DFT results

Crystal  Functional  Remark  Result
film of BiOF (001) [P4/nmm] on Ga$_2$Se$_3$ (010) [Cc]  r2SCAN+rVV10  -  work of separation 0.504 J m-2; minimum atom–atom distance between film and substrate 1.93 Å; interface dipole Δ -1.08 eV
film of Bi$_2$O$_2$Te (112) [I4/mmm] on ZrO$_2$ (001) [P4$_2$/nmc]  r2SCAN+rVV10  -  work of separation 0.566 J m-2; minimum atom–atom distance between film and substrate 2.32 Å
film of BeO (10$\bar{1}$0) [P6$_3$mc] on RbYS$_2$ (10$\bar{1}$4) [R$\bar{3}$m]  r2SCAN+rVV10  -  work of separation 1.04 J m-2; minimum atom–atom distance between film and substrate 2.28 Å; interface dipole Δ 0.738 eV
film of TiO$_2$ (112) [I4$_1$/amd] on SiGe (110) [F$\bar{4}$3m], coincidence cell 2  r2SCAN+rVV10  -  work of separation 1.44 J m-2; minimum atom–atom distance between film and substrate 1.67 Å; interface dipole Δ 0.137 eV
film of WC (10$\bar{1}$0) [P$\bar{6}$m2] on AgCl (100) [Fm$\bar{3}$m]  r2SCAN+rVV10  this method failed a lab check: work of separation  work of separation 1.03 J m-2
film of Sm (0001) [P6$_3$/mmc] on YPt$_3$ (111) [Pm$\bar{3}$m]  r2SCAN+rVV10  -  work of separation 3.49 J m-2; minimum atom–atom distance between film and substrate 2.67 Å; work function of the film minus that of the substrate -1.12 eV
film of ZrO$_2$ (110) [Fm$\bar{3}$m] on Sr$_3$GeO (100) [Pnma]  r2SCAN+rVV10  -  work of separation 1.20 J m-2; minimum atom–atom distance between film and substrate 2.31 Å; interface dipole Δ -0.0257 eV
film of TiN (100) [Fm$\bar{3}$m] on Ag$_3$AsS$_3$ (11$\bar{2}$0) [R3c]  r2SCAN+rVV10  this method failed a lab check: work of separation  work of separation 0.854 J m-2
film of W (100) [Im$\bar{3}$m] on AuSn$_4$ (010) [Ccce]  r2SCAN+rVV10  -  work of separation 3.32 J m-2; minimum atom–atom distance between film and substrate 2.74 Å; work function of the film minus that of the substrate 0.0162 eV
P63mc ZnO(11-20) on P-4m2 AlGaAs2(112) [zincblende (110)]  r2SCAN+rVV10  -  work of separation 1.16 J m-2; minimum atom–atom distance between film and substrate 1.81 Å; interface dipole Δ 0.288 eV
film of Ba$_2$ZnO$_3$ (010) [C2/c] on GeTe (11$\bar{2}$0) [R3m]  r2SCAN+rVV10  -  work of separation 0.36 J m-2; minimum atom–atom distance between film and substrate 3.59 Å; interface dipole Δ -1.40 eV
P6/mmm LaCu2(0001) on I4/mcm Pt3Ge(101)  r2SCAN+rVV10  -  work of separation 3.24 J m-2; minimum atom–atom distance between film and substrate 2.82 Å; work function of the film minus that of the substrate -2.57 eV
film of DyH$_2$ (111) [Fm$\bar{3}$m] on NbRh$_3$ (111) [Pm$\bar{3}$m]  r2SCAN+rVV10  -  work of separation 2.87 J m-2; minimum atom–atom distance between film and substrate 1.72 Å; work function of the film minus that of the substrate -2.00 eV
Fm-3m GeTe(111) on R3m MoS2(0001)  r2SCAN+rVV10  -  work of separation 0.323 J m-2; minimum atom–atom distance between film and substrate 2.94 Å; interface dipole Δ -0.200 eV
film of La$_2$Zr$_2$O$_7$ (110) [Fd$\bar{3}$m] on XeIF$_7$ (112) [I4/m]  r2SCAN+rVV10  -  work of separation 0.70 J m-2; minimum atom–atom distance between film and substrate 1.88 Å; interface dipole Δ -0.74 eV
P6/mmm NdGa2(10-11) on I41md NbP(101)  r2SCAN+rVV10  -  work of separation 2.26 J m-2; minimum atom–atom distance between film and substrate 2.34 Å; work function of the film minus that of the substrate -0.56 eV
film of TaS$_2$ (0001) [P6$_3$/mmc] on SrCO$_3$ (100) [Pnma]  r2SCAN+rVV10  this method failed a lab check: work of separation  work of separation 0.299 J m-2
film of PtSn (10$\bar{1}$0) [P6$_3$/mmc] on Sb$_2$S$_3$ (100) [Pnma]  r2SCAN+rVV10  this method failed a lab check: work of separation  work of separation 0.45 J m-2
film of SrTl (111) [Pm$\bar{3}$m] on Pd$_2$Ge (11$\bar{2}$1) [P$\bar{6}$2m]  r2SCAN+rVV10  -  work of separation 1.82 J m-2; minimum atom–atom distance between film and substrate 2.82 Å; work function of the film minus that of the substrate -2.05 eV
film of YZn (100) [Pm$\bar{3}$m] on ZrMo$_2$ (100) [Fd$\bar{3}$m]  r2SCAN+rVV10  -  work of separation 3.87 J m-2; minimum atom–atom distance between film and substrate 2.54 Å; work function of the film minus that of the substrate 0.657 eV
GaN (11$\bar{2}$0) (wurtzite type) with a Pt (001) overlayer  r2SCAN+rVV10  this method failed its lab check  work of separation 2.63 J m-2; W$_{ad}$ (capped at 2γ_metal) 2.63 J m-2; Young's contact angle 87 degrees
film of CdS (11$\bar{2}$0) [P6$_3$mc] on SrMg$_2$N$_2$ (10$\bar{1}$1) [P$\bar{3}$m1]  r2SCAN+rVV10  -  work of separation 0.65 J m-2; minimum atom–atom distance between film and substrate 2.20 Å; interface dipole Δ 1.58 eV
Cmcm SnSe(010) on F-43m InP(110), fit 2  r2SCAN+rVV10  -  work of separation 0.445 J m-2; minimum atom–atom distance between film and substrate 2.87 Å; interface dipole Δ -0.420 eV
film of TaSb$_2$ (001) [C2/m] on Zn$_2$SnO$_4$ (100) [Imma] [spinel (110)], coincidence cell 2  r2SCAN+rVV10  this method failed a lab check: work of separation  work of separation 2.66 J m-2